Simulation summary

FeGeF$_{4}$ (Pmn2$_{1}$, No. 31) by r2SCAN+U → electric field gradient V$_{zz}$ at Fe 12.7 ×10²¹ V/m², EFG asymmetry parameter η at the Fe site 0.07, electric field gradient V$_{zz}$ at Ge -12.6 ×10²¹ V/m², EFG asymmetry parameter η at the Ge site 0.42, magnitude of the Ge quadrupole coupling constant 59.9 MHz, maximum germanium nuclear quadrupole resonance (NQR) frequency 9.84 MHz
InSb$_{2}$Te (P4/mmm, No. 123), (110) surface by r2SCAN+rVV10 → workfunction 4.3 eV
CaTeF$_{6}$ (C2/m, No. 12) by HSE06 → computed electronic band gap 5.8 eV
YLiF$_{4}$ (I4$_{1}$/a, No. 88) by BLYP (remark: the highest of several in any direction) → longitudinal optical phonon frequency at the Γ point 543 cm^-1
Nb$_{2}$LiNaO$_{4}$ (P-3m1, No. 164), at 600 kelvin by r2SCAN → κ$_{lat}$ (a axis) 12 W/m·K, lattice thermal conductivity along the b axis 12 W/m·K, lattice thermal conductivity along [001] 2.4 W/m·K
C6N4S2Cl2 (P21/c) by HSE06 → computed direct gap E$_{g}$^dir 1.79 eV, computed band gap with SOC 1.66 eV
Sc2CdGa (Fm-3m), on the lattice of Sc2ZnGa by MS2 → density of states within about 0.2 eV of the Fermi energy 0.714 states/eV per atom, mean carrier speed at the Fermi energy 2.921 10⁵ m/s
In$_{3}$PdCa$_{2}$ (P6$_{3}$/mmc, No. 194) by r2SCAN → electric field gradient V$_{zz}$ at Ca 0.67 ×10²¹ V/m², EFG asymmetry parameter η at the Ca site 0.00, magnitude of the Ca quadrupole coupling constant 0.665 MHz, maximum calcium nuclear quadrupole resonance (NQR) frequency 0.143 MHz, electric field gradient V$_{zz}$ at In -9.12 ×10²¹ V/m², EFG asymmetry parameter η at the In site 0.41
ZrFe2GeC (Cmcm) by r2SCAN → N(E$_{F}$) 0.30 per eV per atom
Ba6P2I3Cl (C2/m) by r2SCAN+rVV10 → average Bader volume per Ba atom 30.5 Å3, average Bader volume per P atom 43.3 Å3, average Bader volume per I atom 51.6 Å3, average Bader volume per Cl atom 34.1 Å3
Nb$_{3}$TaLi$_{4}$O$_{12}$ (R3, No. 146), N substituting for O (NO), Wyckoff site 9b, x = 0.01, y = 0.38, z = 0.97 by r2SCAN with HSE06 band edges → number of unpaired electrons per defect of charge +3 0.00, number of unpaired electrons per defect of charge +2 1, number of unpaired electrons per defect of charge +1 0.00, number of unpaired electrons per defect of charge -1 0.00
6H-ZnS (P63mc) by r2SCAN → average total dielectric constant (electronic + ionic) 8.5, mean energy ⟨ħω⟩ of the polar phonon modes 42 meV, ⟨ħω_ph⟩ 27 meV [measured: ZnS (phase not stated): static permittivity 8.7 (polycrystal, 298 K, DC)]
Er4NiGa12 (Im-3m) by r2SCAN → closest Ni–Ga contact distance 2.43 Å, shortest Ga–Ga distance 2.77 Å, closest Er–Ga contact distance 2.99 Å
FeGaAl (P4/nmm) by r2SCAN → ρ 6.48 g cm⁻³, signed distance to the hull of all other phases (positive above) 86 meV per atom, cohesive energy E$_{c}$ 3.80 eV per atom, total density of states (TDOS) at E$_{F}$ 0.03 per eV per atom
WO$_{3}$ (Aea2, No. 41), temperature: 300 by Boltzmann equation in r2SCAN → mean κ$_{lat}$ at T = 300 K obtained by solving the phonon Boltzmann equation with r2SCAN force constants 4.52 W/m·K, lattice thermal conductivity along the least conductive direction at 300 K (r2SCAN) 2.41 W/m·K, maximum-to-minimum directional phonon thermal conductivity ratio at 300 K from the r²SCAN functional 3.4, average frequency-normalised phonon broadening at 300 K at the r2SCAN level 1.9 %, off-diagonal fraction κ$_{OD}$/κ$_{L}$ at 300 K (BTE, r2SCAN) 18.27 %
4H-SiC (P6$_{3}$mc, No. 186), P–C complex (P$_{\mathrm{C}}$–C$_{\mathrm{i}}$) by HSE06 (remark: P_C–C_i(+3) has rearranged away from the named sites) → binding energy of the complex for Fermi level at the valence band maximum (energy released on pairing) -0.78 eV
Ca$_{3}$SrCs$_{4}$Br$_{12}$ (Im-3m, No. 229) by r2SCAN+rVV10 → V/N 37 Å³ per atom
L12 Pt$_{3}$Pu by PBEsol → average phonon-limited current spin polarization -85 %, phonon-limited current spin polarization P, maximized over direction 85 %, abs(mean current spin polarization), e–ph scattering only 85 %
SiS$_{2}$ (Fd-3m, No. 227) by HSE06 → computed direct gap E$_{g}$^dir 2.11 eV
ZnSiP (C2/m, No. 12) by r2SCAN → formation energy per atom -0.2 eV per atom
Ag$_{2}$ThP$_{2}$ (P-3m1, No. 164), at 300 kelvin by r2SCAN → ω at 50% κ$_{ph}$ accumulation 48 cm^-1, ω at 90% κ$_{ph}$ accumulation 112 cm^-1
Ga$_{5}$N$_{4}$Sb (R3m, No. 160), under biaxial strain of +0.5% in the (0001) plane by r2SCAN+rVV10 → strain perpendicular to the (0001) plane -0.164 %
AgNa$_{4}$I$_{5}$ (Immm, No. 71) by PBEsol → bulk modulus B 21 GPa
C$_{8}$H$_{7}$N$_{9}$O$_{8}$ (P-1, No. 2) by r2SCAN+rVV10 → 2p-projected electron count per N site in the occupied bands 2.5, occupied N 2p band center relative to the valence band maximum -5.41 eV
LaPt3Al2 (Cmcm), neutral La-on-Al antisite, 24-atom cell, from the pure elements by PBEsol → E$_{f}$ 1.7 eV
GeSiC (Ima2, No. 46), 1.5 GPa by HSE06 → computed electronic band gap 0.0 eV
TmNiAl (P-62m) by r2SCAN → elastic modulus c$_{11}$ 147 GPa, elastic modulus c$_{12}$ 70.2 GPa, elastic modulus c$_{13}$ 99.1 GPa, elastic modulus c$_{33}$ 126 GPa, elastic modulus c$_{44}$ 67.7 GPa
MgBa$_{2}$As$_{2}$ (Cmc2$_{1}$, No. 36), at 300 kelvin by r2SCAN+rVV10 → ω at 50% κ$_{ph}$ accumulation 34 cm^-1, ω at 90% κ$_{ph}$ accumulation 85 cm^-1
CdFeHf$_{2}$ (P4/mmm, No. 123), using the Hf$_{2}$FeIn cell parameters by PBEsol+SOC → density of states within about 0.2 eV of the Fermi energy 1.009 states/eV per atom
CsOH (Pnma, No. 62), missing Cs atom (VCs), in the growth regime where the defect forms most readily by r2SCAN with HSE06 band edges (remark: further charges may be stable) → formation energy at the VBM for charge state 0 1.51 eV, formation energy at the VBM for charge state -1 3.05 eV
MgHg2SSe2 (Cmc21) by r2SCAN → bulk modulus B 52 GPa
Rb2KCdH5 (I4/mcm) by r2SCAN shifted to the HSE06 gap → threshold energy for direct absorption of 1 per micrometer 4.33 eV, computed absorption onset energy minus bandgap 0.15 eV, threshold energy for direct absorption of 10 per micrometer 5.11 eV, α at 589 nm (direct transitions only) 0.00 per μm, maximum theoretical PV efficiency for a 0.5-micrometer-thick absorber (direct absorption only) 0.0 %